DFT results

- Cd1 Eu1 Si1 in P-6m2, no. 187: r²SCAN unit cell volume (3 atoms) 75.72 Å³
- B2 Ir2 Mg1 in I4/mmm, no. 139: r²SCAN unit cell volume 116.2 Å³, number of formula units Z 2
- B2 VMn: r²SCAN unit cell volume 26.34 Å³, number of atoms in the cell 2
- Ag1 B2 C2 Na1 in P-3m1, no. 164: rev-vdW-DF2 unit cell volume 58.51 Å³, number of atoms in the cell 6
- Cu1 Se8 Tl5 in P-42m, no. 111: PBEsol unit cell volume 396.0 Å³, number of formula units Z 1
- Al1 B6 Sb7 in Cm, no. 8: PBE unit cell volume (Z = 2) 556.8 Å³
- Cs2 F6 Fe1 Tl1 in Fm-3m, no. 225: LDA unit cell volume (Z = 4) 722.0 Å³
- Ag1 Cd1 Cu1 S2 Si1 Te2 in C2, no. 5: PET-OMAD-S+D3(BJ) (machine-learned potential) unit cell volume (16 atoms) 372.7 Å³